With r2SCAN meta-GGA, we obtain for CaMg2Al (Cmcm, orthorhombic) a quadrupole coupling size (Mg) of 2.00 MHz, a highest NQR line (Mg) of 0.548 MHz, a field gradient Vzz (Al) of 0.92 ×10²¹ V/m², a field gradient's asymmetry (Al) of 0.79, a quadrupole coupling size (Al) of 3.26 MHz and a highest NQR line (Al) of 0.892 MHz.

With r2SCAN meta-GGA, we obtain for BaLaIn2 (P4/mmm, tetragonal) an interband ε2 (3 eV) of 6.4 and an interband ε2 (5 eV) of 5.3.

With r2SCAN meta-GGA, we obtain for YCoB2 (Pnma, orthorhombic) a formation energy of -0.49 eV per atom.

Calculations on C13H15FN2O3 (P-1, triclinic) with r²SCAN+rVV10 shifted to the HSE06 gap yield a refractive index at 589 nm (at 21° from b) of 1.59, a refractive index at 589 nm (at 31° from a) of 1.80 and a refractive index at 589 nm (at 39° from c) of 1.89.